ScMn2Al4 in I4/mmm, in the unit cell of ScMn2Ga4
functional: HISS
theoretical band gap: 0.0 eV

ZrNiPtIn in F-43m
functional: r2SCAN
permittivity at 633 nm (ε1): 3.4
permittivity at 633 nm (ε2): 16